Nb3 Ru1 (Cmcm, orthorhombic) / r2SCAN meta-GGA / electric field gradient V$_{zz}$ at Ru: -4.21 ×10²¹ V/m² / EFG asymmetry parameter η at the Ru site: 0.02 / Ru quadrupolar coupling magnitude: 46.8 MHz / highest nuclear quadrupole resonance frequency of ruthenium: 14.0 MHz
Al12 Mg16 Ti1 (I$\bar{4}$3m, cubic) / r2SCAN meta-GGA / electric field gradient V$_{zz}$ at Ti: 0.00 ×10²¹ V/m² / electric field gradient V$_{zz}$ at Al: -0.55 ×10²¹ V/m² / EFG asymmetry parameter η at the Al site: 0.41 / Al quadrupolar coupling magnitude: 1.95 MHz / highest nuclear quadrupole resonance frequency of aluminum: 0.566 MHz
Ba2 Ga1 Mg6 Zn1 (R$\bar{3}$m, rhombohedral) / r2SCAN meta-GGA / electric field gradient V$_{zz}$ at Ba: -6.06 ×10²¹ V/m² / EFG asymmetry parameter η at the Ba site: 0.00 / Ba quadrupolar coupling magnitude: 34.6 MHz / highest nuclear quadrupole resonance frequency of barium: 17.3 MHz / electric field gradient V$_{zz}$ at Mg: -1.66 ×10²¹ V/m² / EFG asymmetry parameter η at the Mg site: 0.28
SiTe2 (P21/c) / r2SCAN+rVV10 / electric field gradient V$_{zz}$ at Si: 0.62 ×10²¹ V/m² / EFG asymmetry parameter η at the Si site: 0.18
Y8GeSb4Se3 (R-3m) / r2SCAN+rVV10 / electric field gradient V$_{zz}$ at Ge: -0.83 ×10²¹ V/m² / EFG asymmetry parameter η at the Ge site: 0.00 / Ge quadrupolar coupling magnitude: 3.94 MHz / highest nuclear quadrupole resonance frequency of germanium: 0.657 MHz / electric field gradient V$_{zz}$ at Se: 2.94 ×10²¹ V/m² / EFG asymmetry parameter η at the Se site: 0.74
Cs1 Mo1 O6 Sb1 (Ima2, orthorhombic) / r2SCAN meta-GGA / electric field gradient V$_{zz}$ at Cs: -3.69 ×10²¹ V/m² / EFG asymmetry parameter η at the Cs site: 0.55 / Cs quadrupolar coupling magnitude: 0.306 MHz / highest nuclear quadrupole resonance frequency of cesium: 0.064 MHz / electric field gradient V$_{zz}$ at Mo: 13.7 ×10²¹ V/m² / EFG asymmetry parameter η at the Mo site: 0.27
Cl18 Cs1 Er1 Ta6 (P$\bar{3}$1c, trigonal) / r2SCAN+rVV10 / electric field gradient V$_{zz}$ at Cs: 3.77 ×10²¹ V/m² / EFG asymmetry parameter η at the Cs site: 0.00 / Cs quadrupolar coupling magnitude: 0.313 MHz / highest nuclear quadrupole resonance frequency of cesium: 0.067 MHz / electric field gradient V$_{zz}$ at Ta: -9.55 ×10²¹ V/m² / EFG asymmetry parameter η at the Ta site: 0.15
Au3 Bi1 In1 (P2$_{1}$/m, monoclinic) / r2SCAN meta-GGA / electric field gradient V$_{zz}$ at In: -3.12 ×10²¹ V/m² / EFG asymmetry parameter η at the In site: 0.14 / In quadrupolar coupling magnitude: 58.2 MHz / highest nuclear quadrupole resonance frequency of indium: 9.68 MHz / electric field gradient V$_{zz}$ at Bi: 28.1 ×10²¹ V/m² / EFG asymmetry parameter η at the Bi site: 0.36
Ca4 Pd5 Y1 (P4/mmm, tetragonal) / r2SCAN meta-GGA / electric field gradient V$_{zz}$ at Y: 1.29 ×10²¹ V/m² / EFG asymmetry parameter η at the Y site: 0.00
Bi2 Cr1 O6 Sc1 (P2$_{1}$/c, monoclinic) / r2SCAN+U / electric field gradient V$_{zz}$ at Bi: -13.6 ×10²¹ V/m² / EFG asymmetry parameter η at the Bi site: 0.19 / Bi quadrupolar coupling magnitude: 138 MHz / highest nuclear quadrupole resonance frequency of bismuth: 23.0 MHz / electric field gradient V$_{zz}$ at Sc: 0.53 ×10²¹ V/m² / EFG asymmetry parameter η at the Sc site: 0.82
Ni1 Pt6 Zn1 (P4/mmm, tetragonal) / r2SCAN meta-GGA / electric field gradient V$_{zz}$ at Ni: 4.48 ×10²¹ V/m² / EFG asymmetry parameter η at the Ni site: 0.00 / Ni quadrupolar coupling magnitude: 17.6 MHz / highest nuclear quadrupole resonance frequency of nickel: 8.78 MHz / electric field gradient V$_{zz}$ at Zn: 0.00 ×10²¹ V/m²
YPd4Si (Cmmm) / r2SCAN meta-GGA / electric field gradient V$_{zz}$ at Y: 8.59 ×10²¹ V/m² / EFG asymmetry parameter η at the Y site: 0.45 / electric field gradient V$_{zz}$ at Si: -2.43 ×10²¹ V/m² / EFG asymmetry parameter η at the Si site: 0.79
Mn5 Sc1 V4 (P4/mmm, tetragonal) / r2SCAN meta-GGA / electric field gradient V$_{zz}$ at Sc: -3.33 ×10²¹ V/m² / EFG asymmetry parameter η at the Sc site: 0.00 / Sc quadrupolar coupling magnitude: 17.7 MHz / highest nuclear quadrupole resonance frequency of scandium: 3.79 MHz
Ca5Au5Zn2 (C2/m) / r2SCAN meta-GGA / electric field gradient V$_{zz}$ at Zn: 7.49 ×10²¹ V/m² / EFG asymmetry parameter η at the Zn site: 0.01 / Zn quadrupolar coupling magnitude: 22.1 MHz / highest nuclear quadrupole resonance frequency of zinc: 6.63 MHz
Ag4 F7 Sc1 (C2/m, monoclinic) / r2SCAN meta-GGA / electric field gradient V$_{zz}$ at Sc: 2.27 ×10²¹ V/m² / EFG asymmetry parameter η at the Sc site: 0.45 / Sc quadrupolar coupling magnitude: 12.1 MHz / highest nuclear quadrupole resonance frequency of scandium: 2.54 MHz
Ag2 Ge1 S4 Sn1 (Pmn2$_{1}$, orthorhombic) / r2SCAN meta-GGA / electric field gradient V$_{zz}$ at Ag: 4.06 ×10²¹ V/m² / EFG asymmetry parameter η at the Ag site: 0.98 / electric field gradient V$_{zz}$ at Sn: -10.9 ×10²¹ V/m² / EFG asymmetry parameter η at the Sn site: 0.00 / electric field gradient V$_{zz}$ at Ge: 3.36 ×10²¹ V/m² / EFG asymmetry parameter η at the Ge site: 0.95
Ba4ZnO (Cmcm) / r2SCAN meta-GGA / electric field gradient V$_{zz}$ at Zn: 4.95 ×10²¹ V/m² / EFG asymmetry parameter η at the Zn site: 0.94 / Zn quadrupolar coupling magnitude: 14.6 MHz / highest nuclear quadrupole resonance frequency of zinc: 3.90 MHz / electric field gradient V$_{zz}$ at O: 0.39 ×10²¹ V/m² / EFG asymmetry parameter η at the O site: 0.71
Cs1 I6 Pa1 (R$\bar{3}$m, rhombohedral) / r2SCAN+rVV10 / electric field gradient V$_{zz}$ at Cs: -0.49 ×10²¹ V/m² / EFG asymmetry parameter η at the Cs site: 0.01 / Cs quadrupolar coupling magnitude: 0.041 MHz / highest nuclear quadrupole resonance frequency of cesium: 0.009 MHz / electric field gradient V$_{zz}$ at Pa: 4.85 ×10²¹ V/m² / EFG asymmetry parameter η at the Pa site: 0.00
Ta7Mo (Pmmm) / r2SCAN meta-GGA / electric field gradient V$_{zz}$ at Mo: 1.58 ×10²¹ V/m² / EFG asymmetry parameter η at the Mo site: 0.09 / Mo quadrupolar coupling magnitude: 0.838 MHz / highest nuclear quadrupole resonance frequency of molybdenum: 0.251 MHz
Au5 Ba8 F1 (I$\bar{4}$, tetragonal) / r2SCAN meta-GGA / electric field gradient V$_{zz}$ at F: -1.22 ×10²¹ V/m² / EFG asymmetry parameter η at the F site: 0.00
Au1 Ba1 La1 S2 Te1 (Cmcm, orthorhombic) / r2SCAN+rVV10 / electric field gradient V$_{zz}$ at Ba: -4.19 ×10²¹ V/m² / EFG asymmetry parameter η at the Ba site: 0.41 / Ba quadrupolar coupling magnitude: 23.9 MHz / highest nuclear quadrupole resonance frequency of barium: 12.3 MHz / EFG asymmetry parameter η at the La site: 0.99
O8 Pa1 Sc1 Ti2 (I$\bar{4}$, tetragonal) / r2SCAN meta-GGA / electric field gradient V$_{zz}$ at Sc: 0.067 ×10²¹ V/m² / EFG asymmetry parameter η at the Sc site: 0.00 / Sc quadrupolar coupling magnitude: 0.354 MHz / highest nuclear quadrupole resonance frequency of scandium: 0.076 MHz / electric field gradient V$_{zz}$ at Pa: -17.1 ×10²¹ V/m² / EFG asymmetry parameter η at the Pa site: 0.00
Ag1 Br6 K1 Np1 (P$\bar{3}$1c, trigonal) / r2SCAN+U / electric field gradient V$_{zz}$ at K: -0.48 ×10²¹ V/m² / EFG asymmetry parameter η at the K site: 0.00 / K quadrupolar coupling magnitude: 0.703 MHz / highest nuclear quadrupole resonance frequency of potassium: 0.351 MHz / electric field gradient V$_{zz}$ at Ag: 0.62 ×10²¹ V/m² / EFG asymmetry parameter η at the Ag site: 0.00
Cd1 Cl1 H1 S1 (Pmn2$_{1}$, orthorhombic) / r2SCAN meta-GGA / electric field gradient V$_{zz}$ at S: 12.0 ×10²¹ V/m² / EFG asymmetry parameter η at the S site: 0.30 / S quadrupolar coupling magnitude: 20.1 MHz / highest nuclear quadrupole resonance frequency of sulfur: 10.2 MHz / electric field gradient V$_{zz}$ at Cl: -8.13 ×10²¹ V/m² / EFG asymmetry parameter η at the Cl site: 0.42
Nb1 Sc2 (C2/m, monoclinic) / r2SCAN meta-GGA / electric field gradient V$_{zz}$ at Nb: -5.75 ×10²¹ V/m² / EFG asymmetry parameter η at the Nb site: 0.66 / Nb quadrupolar coupling magnitude: 44.5 MHz / highest nuclear quadrupole resonance frequency of niobium: 7.15 MHz
Sc1 Se1 Te1 Y1 (R3m, rhombohedral) / r2SCAN meta-GGA / electric field gradient V$_{zz}$ at Te: 5.74 ×10²¹ V/m² / EFG asymmetry parameter η at the Te site: 0.00 / electric field gradient V$_{zz}$ at Se: -1.86 ×10²¹ V/m² / EFG asymmetry parameter η at the Se site: 0.00
Bi1 Cu4 Sb3 Sr2 (P$\bar{4}$m2, tetragonal) / r2SCAN meta-GGA / electric field gradient V$_{zz}$ at Sr: 1.94 ×10²¹ V/m² / EFG asymmetry parameter η at the Sr site: 0.09 / Sr quadrupolar coupling magnitude: 14.3 MHz / highest nuclear quadrupole resonance frequency of strontium: 2.39 MHz / electric field gradient V$_{zz}$ at Bi: -63.8 ×10²¹ V/m² / EFG asymmetry parameter η at the Bi site: 0.00
Hf2RuB2 (P4/mbm) / r2SCAN meta-GGA / electric field gradient V$_{zz}$ at Hf: -8.62 ×10²¹ V/m² / EFG asymmetry parameter η at the Hf site: 0.01 / Hf quadrupolar coupling magnitude: 702 MHz / highest nuclear quadrupole resonance frequency of hafnium: 151 MHz / electric field gradient V$_{zz}$ at Ru: 9.80 ×10²¹ V/m² / EFG asymmetry parameter η at the Ru site: 0.00
Cl1 O8 Si2 Y3 (Pnma, orthorhombic) / r2SCAN meta-GGA / electric field gradient V$_{zz}$ at Si: 2.49 ×10²¹ V/m² / EFG asymmetry parameter η at the Si site: 0.87 / electric field gradient V$_{zz}$ at Cl: -6.46 ×10²¹ V/m² / EFG asymmetry parameter η at the Cl site: 0.65 / Cl quadrupolar coupling magnitude: 12.8 MHz / highest nuclear quadrupole resonance frequency of chlorine: 6.82 MHz
Ba1 Fe1 I4 (I4$_{1}$22, tetragonal) / r2SCAN+U+rVV10 / electric field gradient V$_{zz}$ at Ba: 0.81 ×10²¹ V/m² / EFG asymmetry parameter η at the Ba site: 0.93 / Ba quadrupolar coupling magnitude: 4.62 MHz / highest nuclear quadrupole resonance frequency of barium: 2.62 MHz / electric field gradient V$_{zz}$ at Fe: 19.8 ×10²¹ V/m² / EFG asymmetry parameter η at the Fe site: 0.16
Ba2InRuO6 (Fm-3m) / r2SCAN meta-GGA / electric field gradient V$_{zz}$ at Ba: 0.187 ×10²¹ V/m² / EFG asymmetry parameter η at the Ba site: 0.00 / Ba quadrupolar coupling magnitude: 1.07 MHz / highest nuclear quadrupole resonance frequency of barium: 0.533 MHz / electric field gradient V$_{zz}$ at In: -0.015 ×10²¹ V/m² / EFG asymmetry parameter η at the In site: 0.00
Sc3Ir5Si2 (P4/mbm) / r2SCAN meta-GGA / electric field gradient V$_{zz}$ at Si: -1.51 ×10²¹ V/m²